Q: What does r2SCAN meta-GGA give for tetragonal SnInAgTe4 in I-4, tetragonal?
A: The ordinary refractive index is 3.247 and the refractive index for polarisation parallel to the c-axis is 3.276.

Q: What does r2SCAN meta-GGA give for PdF4 in Fdd2?
A: The index of refraction for a-polarized light is 2.101, the refractive index n_b (E ∥ b) is 2.111 and the refractive index for polarisation parallel to the c-axis is 1.801.

Q: What does r2SCAN and r2SCAN+rVV10 give for orthorhombic CdBa2As2 in Cmc21, orthorhombic?
A: The index of refraction for a-polarized light is 3.106, the refractive index n_b (E ∥ b) is 3.046 and the refractive index for polarisation parallel to the c-axis is 3.062.

Task: estimate the r2SCAN meta-GGA result for orthorhombic lithium metagermanate (Li2GeO3) in Cmc21, orthorhombic.
Answer: index of refraction for a-polarized light 1.680, refractive index n_b (E ∥ b) 1.679 and refractive index for polarisation parallel to the c-axis 1.715
Experiment gives it a refractive index of 1.73 (orthorhombic, at 589 nm).

Task: estimate the r2SCAN meta-GGA result for rhombohedral Ag3AsSe3 in R3c, rhombohedral.
Answer: ordinary refractive index 3.108 and refractive index for polarisation parallel to the c-axis 2.732

Q: What does r2SCAN meta-GGA give for ZrNb(PO4)3 in R3c?
A: The ordinary refractive index is 1.782 and the refractive index for polarisation parallel to the c-axis is 1.746.

Q: What does r2SCAN meta-GGA give for Se2S in P21?
A: The refractive index n_b (E ∥ b) is 2.256, the refractive index n for polarisation along θ = 85° from z, φ = 180° from x is 2.617 and the refractive index n for polarisation along θ = 5° from z, φ = 0° from x is 3.295.

Task: estimate the r2SCAN meta-GGA result for CaAgScF6 in P42nm.
Answer: ordinary refractive index 1.510 and refractive index for polarisation parallel to the c-axis 1.538

Task: estimate the r2SCAN meta-GGA result for rhombohedral KCdN3O6 in R3, rhombohedral.
Answer: ordinary refractive index 1.648 and refractive index for polarisation parallel to the c-axis 1.647

Task: estimate the r2SCAN meta-GGA result for monoclinic SnGa4S7 in Pc, monoclinic.
Answer: refractive index n_b (E ∥ b) 2.285, refractive index n for polarisation along θ = 65° from z, φ = 180° from x 2.387 and refractive index n for polarisation along θ = 25° from z, φ = 0° from x 2.396

Q: What does r2SCAN meta-GGA give for tetragonal Al2CuAgSe4 in I-42m, tetragonal?
A: The ordinary refractive index is 2.544 and the refractive index for polarisation parallel to the c-axis is 2.619.

Task: estimate the r2SCAN meta-GGA result for wurtzite gallium(III) arsenide.
Answer: ordinary refractive index 3.309 and refractive index for polarisation parallel to the c-axis 3.369
Experimentally, GaAs (F-43m) has a refractive index of 3.37 (near infrared). Experimentally, GaAs (zincblende, F-43m) has a refractive index of 3.4 (300 K).

Q: What does r2SCAN meta-GGA give for 3R-zirconium dichloride?
A: The ordinary refractive index is 3.379 and the refractive index for polarisation parallel to the c-axis is 1.929.